Q: What does DFT (r2SCAN) give for monoclinic YCuSi3 in P2/m, no. 10?
A: The ratio of absorption cross-section to particle volume for a small sphere suspended in water at wavelengths of 400 to 700 nm is 12 μm²/μm³ and the ratio of absorption cross-section to particle volume for a small sphere suspended in water at wavelengths of 700 to 1350 nm is 4.5 μm²/μm³.